DFT results

compound & space group & functional & remark & result \\
\hline
NbWS2Se2 & Pm & PBE+D3(BJ) & - & volume of the unit cell (Z = 2) 231.4 Å³ \\
US4I & P-1 & r2SCAN+rVV10 & - & volume of the unit cell (6 atoms) 157.6 Å³; volume per atom 26.27 Å³ \\
Zr2PbC MAX phase & - & DFT-HSE06 & - & volume of the unit cell (8 atoms) 147.1 Å³; volume per atom 18.39 Å³ \\
silver(I) dicyanamide & Cmcm & rVV10 & doubtful: it relaxed to a cell whose proportions differ from the given one's by over 8% & volume of the unit cell (Z = 4) 339.4 Å³ \\